Simulation summary

- I4̄2d zinc tin phosphide (110)/F4̄3m copper(I) bromide (110) junction: r2SCAN+rVV10 with dielectric-dependent hybrid r2SCAN band edges (remark: not checked against measurements) valence band offset ΔE_v (positive if lower in CuBr) 0.47 eV, conduction band offset ΔE_c (positive if lower in CuBr) -0.42 eV
- WMo3S6Te2 [P3m1], Fe substituting for Mo (site 3 of 3), 8.33% Fe: LDA net spin magnetisation per cell 2.027 Bohr magnetons, maximum spin magnetic moment on a single atom 1.789 Bohr magnetons
- Na₂Co₃Cl₈ [R3̄m, rhombohedral]: r2SCAN+U net magnetization 0.00 Bohr magnetons per atom
- Pt₂AuZn₆ [C2/m, monoclinic]: r2SCAN cell volume per atom 14.4 Å³/atom
- LaNb₂Ir₂ [I4/mmm, tetragonal]: r2SCAN spectral reflectance R(λ) at 450 nm 49 %, spectral reflectance R(λ) at 550 nm 52 %, spectral reflectance R(λ) at 633 nm 52 %, spectral reflectance R(λ) at 650 nm 52 %
- SrBePH [P3m1, trigonal]: HSE06 cell volume per atom 15.2 Å³/atom
- double perovskite LiLa₂MoO₆: r2SCAN+U and HSE06 strongest infrared line wavenumber 314 cm-1, I_IR of the strongest band 1072 km/mol, total integrated IR intensity 10688 km/mol, maximum polar LO phonon wavenumber 700 cm-1
- AgInGa₄Te₈ [C2, monoclinic]: HSE06+SOC 600 K thermoelectric power (TEP) without doping -372 μV K⁻¹, 900 K thermoelectric power (TEP) without doping -276 μV K⁻¹